Simulation summary

Task: estimate the r2SCAN meta-GGA result for the Mn-Zn compound MnZn$_3$ [I4/mmm].
Answer: unit-cell volume (16 atoms) 222.9 Å³

Task: estimate the PET-MAD-S 1.6 (machine-learned potential) result for CaGa$_4$P$_4$S [R3m].
Answer: unit-cell volume (hexagonal axes) 660.9 Å³, number of formula units Z 3 and volume per atom 22.03 Å³

Task: estimate the r2SCAN meta-GGA result for scandium hafnium arsenide (ScHf$_2$As) [Cmcm].
Answer: unit-cell volume (Z = 4) 327.7 Å³

Task: estimate the DFT (PBEsol) result for vanadium nickel silicide (VNiSi) [Imma].
Answer: unit-cell volume 138.4 Å³ and number of atoms in the cell 12

Task: estimate the r2SCAN+rVV10 result for TiTe5 [Cmcm].
Answer: unit-cell volume 766.6 Å³, number of atoms in the cell 24 and volume per atom 31.94 Å³

Q: What does BEEF-vdW give for the Pt-Hg-In compound Pt$_3$HgIn$_2$ [P4/mmm] (remark: doubtful: it relaxed to a cell whose proportions differ from the given one's by over 8%)?
A: The unit-cell volume (6 atoms) is 112.4 Å³.

Q: What does r2SCAN meta-GGA give for HfAs$_2$O$_7$ [P2$_1$]?
A: The unit-cell volume is 323.8 Å³ and the number of atoms in the cell is 20.

Q: What does r2SCAN+rVV10 give for ThOF$_2$ [I4$_1$/amd]?
A: The unit-cell volume is 448.3 Å³, the number of formula units Z is 8 and the volume per atom is 14.01 Å³.

Task: estimate the vdW-DF-C09 result for Pb2ZrHfO6 [P4mm].
Answer: unit-cell volume 143.0 Å³, number of formula units Z 1 and volume per atom 14.30 Å³

Q: What does r2SCAN meta-GGA give for NiAu3Al8 [Pm-3m]?
A: The unit-cell volume (Z = 1) is 207.8 Å³.

Q: What does HSE06 hybrid DFT give for LiLaO(OH)$_2$ [Fmmm]?
A: The unit-cell volume (Z = 8) is 676.5 Å³ and the volume per atom is 12.08 Å³.

Task: estimate the DFT (PBEsol) result for the Co-Cu-Sn compound Co$_3$Cu$_3$Sn$_2$ [Pmm2].
Answer: unit-cell volume (Z = 1) 103.2 Å³

Task: estimate the r2SCAN meta-GGA result for IrPt [R-3m].
Answer: unit-cell volume (hexagonal axes, 12 atoms) 177.0 Å³

Task: estimate the PET-OMat-S (machine-learned potential) result for BaCuB2O5 [C2].
Answer: unit-cell volume 247.0 Å³ and number of formula units Z 2

Task: estimate the PBEsol+D3(BJ) result for Sr2CaAl [P4mm].
Answer: unit-cell volume 142.8 Å³ and number of atoms in the cell 4

Q: What does r2SCAN+rVV10 give for the Ba-Pd-Bi compound BaPd$_4$Bi$_{12}$ [Im-3]?
A: The unit-cell volume is 976.1 Å³, the number of atoms in the cell is 34 and the volume per atom is 28.71 Å³.

Task: estimate the DFT (PBE) result for Cd2BiCl [P-6m2].
Answer: unit-cell volume 134.0 Å³, number of formula units Z 1 and volume per atom 33.51 Å³

Q: What does r2SCAN+U give for lithium manganese fluoride (Li$_2$MnF$_4$) [Cmmm]?
A: The unit-cell volume (Z = 2) is 154.7 Å³ and the volume per atom is 11.05 Å³.

Task: estimate the r2SCAN meta-GGA result for half-Heusler ScPtSb.
Answer: unit-cell volume (12 atoms) 256.2 Å³

Q: What does vdW-DF give for the V-Pt-Ni compound VPtNi [P-6m2]?
A: The unit-cell volume is 41.28 Å³ and the number of formula units Z is 1.

Q: What does HISS give for the Y-Ni-Ag compound YNi$_3$Ag$_2$ [P6/mmm]?
A: The unit-cell volume is 95.66 Å³, the number of formula units Z is 1 and the volume per atom is 15.94 Å³.

Task: estimate the SevenNet-l3i5 (machine-learned potential) result for Ti3O [P-31c].
Answer: unit-cell volume 218.8 Å³ and number of formula units Z 4

Q: What does PET-OMAD-S+D3(BJ) (machine-learned potential) give for As2SSe2 [C2/m]?
A: The unit-cell volume (20 atoms) is 412.6 Å³ and the volume per atom is 20.63 Å³.

Q: What does r2SCAN meta-GGA give for SrSnSiO$_5$ [C2/c]?
A: The unit-cell volume (Z = 4) is 413.4 Å³.